First-principles data

| crystal | space group | functional | volume of the unit cell [Å³] | number of atoms in the cell |
|---|---|---|---|---|
| Na3Eu3GaSb4 | P6_3mc | r2SCAN+rVV10 | 676.5 | 22 |